Calculations on Pb5Se6Sr (C2/m, monoclinic) with optPBE-vdW yield an energy of formation of -0.9 eV per atom. With r2SCAN+SOC, we obtain for LuInF4 (C2/c) an energy of formation of -3.5 eV per atom. Calculations on CoZnZr3 (P4/mmm, tetragonal) with r2SCAN yield an energy of formation of -0.2 eV per atom. Calculations on CsNa2NpO5 (Immm, orthorhombic) with r2SCAN yield an energy of formation of -2.4 eV per atom.